Calculated properties

| formula | space group | method | result |
|---|---|---|---|
| rock-salt NaF | Fm-3m | BLYP | unit cell volume (Z = 4) 104.7 Å³; volume per atom 13.09 Å³ |
| MgZn3O4 | P3m1, no. 156 | r2SCAN meta-GGA | unit-cell volume 94.48 Å³; number of atoms in the cell 8 |
| Ba6PbSnO2 | P4/mmm, no. 123 | DFT-LDA | cell volume 308.5 Å³; number of atoms in the cell 10 |
| Si6C3SnGe2 | Fmm2 | r2SCAN meta-GGA | cell volume (Z = 4) 819.0 Å³ |